Simulation summary

Calculations on CsHoSe3Zn [Cmcm, orthorhombic] (at 300 K) with r2SCAN+rVV10 yield a frequency below which heat is carried in 100 nm grains (50%) of 46 cm-1 and a frequency below which heat is carried in 100 nm grains (90%) of 134 cm-1. Calculations on In4O9Sc2 [P-3c1, trigonal] (at 600 K) with r2SCAN meta-GGA yield a frequency below which heat is carried in 100 nm grains (50%) of 69 cm-1 and a frequency below which heat is carried in 100 nm grains (90%) of 165 cm-1. Calculations on MgS (magnesium sulphide) [R3m, rhombohedral] (at 300 K) with r2SCAN meta-GGA yield a frequency below which heat is carried in 100 nm grains (50%) of 118 cm-1 and a frequency below which heat is carried in 100 nm grains (90%) of 215 cm-1. With r2SCAN meta-GGA, we obtain for GeOSSr [Pbcm, orthorhombic] (at 600 K) a frequency below which heat is carried in 100 nm grains (50%) of 60 cm-1 and a frequency below which heat is carried in 100 nm grains (90%) of 186 cm-1. With r2SCAN meta-GGA, we obtain for CaCu3O4 [Pm-3n, cubic] (at 600 K) a frequency below which heat is carried in 100 nm grains (50%) of 115 cm-1 and a frequency below which heat is carried in 100 nm grains (90%) of 307 cm-1. With r2SCAN meta-GGA, we obtain for NaCl-type holmium mononitride (at 300 K) a frequency below which heat is carried in 100 nm grains (50%) of 126 cm-1 and a frequency below which heat is carried in 100 nm grains (90%) of 350 cm-1. With r2SCAN meta-GGA, we obtain for Ba3Al10TiO20 [C2/m] (at 600 K) a frequency below which heat is carried in 100 nm grains (50%) of 81 cm-1 and a frequency below which heat is carried in 100 nm grains (90%) of 460 cm-1. Calculations on Sr2Sb2O7 (strontium pyroantimonate) [Imma, orthorhombic] (at 300 K) with r2SCAN meta-GGA yield a frequency below which heat is carried in 100 nm grains (50%) of 85 cm-1 and a frequency below which heat is carried in 100 nm grains (90%) of 315 cm-1. With r2SCAN meta-GGA, we obtain for GaNd3O6 [Cmc2_1, orthorhombic] (at 300 K) a frequency below which heat is carried in 100 nm grains (50%) of 62 cm-1 and a frequency below which heat is carried in 100 nm grains (90%) of 182 cm-1. Calculations on CuCrSe2 (copper chromium diselenide) [R3m, rhombohedral] (at 300 K) with r2SCAN meta-GGA yield a frequency below which heat is carried in 100 nm grains (50%) of 50 cm-1 and a frequency below which heat is carried in 100 nm grains (90%) of 139 cm-1. With r2SCAN+U, we obtain for C2CaO6V [R-3, rhombohedral] (at 300 K) a frequency below which heat is carried in 100 nm grains (50%) of 103 cm-1 and a frequency below which heat is carried in 100 nm grains (90%) of 224 cm-1. Calculations on Y2VO4(AsO4) [I-4m2] (at 300 K) with r2SCAN meta-GGA yield a frequency below which heat is carried in 100 nm grains (50%) of 92 cm-1 and a frequency below which heat is carried in 100 nm grains (90%) of 207 cm-1. Calculations on In2IrO6 [Pnnm, orthorhombic] (at 600 K) with r2SCAN meta-GGA yield a frequency below which heat is carried in 100 nm grains (50%) of 60 cm-1 and a frequency below which heat is carried in 100 nm grains (90%) of 173 cm-1. Calculations on InMgMnO4 [P4_122, tetragonal] (at 300 K) with r2SCAN+U yield a frequency below which heat is carried in 100 nm grains (50%) of 88 cm-1 and a frequency below which heat is carried in 100 nm grains (90%) of 229 cm-1. Calculations on CaO6SnTe [P312, trigonal] (at 300 K) with r2SCAN meta-GGA yield a frequency below which heat is carried in 100 nm grains (50%) of 92 cm-1 and a frequency below which heat is carried in 100 nm grains (90%) of 220 cm-1. With r2SCAN+rVV10, we obtain for Sc2Se2Te [Immm, orthorhombic] (at 600 K) a frequency below which heat is carried in 100 nm grains (50%) of 78 cm-1 and a frequency below which heat is carried in 100 nm grains (90%) of 168 cm-1. With r2SCAN meta-GGA, we obtain for BaO24P6Ti4 [R-3, rhombohedral] (at 300 K) a frequency below which heat is carried in 100 nm grains (50%) of 110 cm-1 and a frequency below which heat is carried in 100 nm grains (90%) of 338 cm-1. With r2SCAN+U, we obtain for SrMnO3 (strontium manganite) [C222_1, orthorhombic] (at 300 K) a frequency below which heat is carried in 100 nm grains (50%) of 136 cm-1 and a frequency below which heat is carried in 100 nm grains (90%) of 441 cm-1. With r2SCAN+rVV10, we obtain for BiSeI (bismuth selenoiodide) [Pnma, orthorhombic] (at 600 K) a frequency below which heat is carried in 100 nm grains (50%) of 30 cm-1 and a frequency below which heat is carried in 100 nm grains (90%) of 84 cm-1. Calculations on AgBaSSe2Y [Cmcm, orthorhombic] (at 600 K) with r2SCAN+rVV10 yield a frequency below which heat is carried in 100 nm grains (50%) of 47 cm-1 and a frequency below which heat is carried in 100 nm grains (90%) of 119 cm-1. With r2SCAN+rVV10, we obtain for BaUP2S8 [P42/mbc] (at 600 K) a frequency below which heat is carried in 100 nm grains (50%) of 30 cm-1 and a frequency below which heat is carried in 100 nm grains (90%) of 69 cm-1. Calculations on NiMnTeO6 [P42nm] (at 600 K) with r2SCAN+U yield a frequency below which heat is carried in 100 nm grains (50%) of 120 cm-1 and a frequency below which heat is carried in 100 nm grains (90%) of 247 cm-1. With r2SCAN meta-GGA, we obtain for AuGd3O6 [P-1, triclinic] (at 300 K) a frequency below which heat is carried in 100 nm grains (50%) of 77 cm-1 and a frequency below which heat is carried in 100 nm grains (90%) of 276 cm-1. With r2SCAN meta-GGA, we obtain for O6PtTeZn [P-31c, trigonal] (at 600 K) a frequency below which heat is carried in 100 nm grains (50%) of 82 cm-1 and a frequency below which heat is carried in 100 nm grains (90%) of 282 cm-1.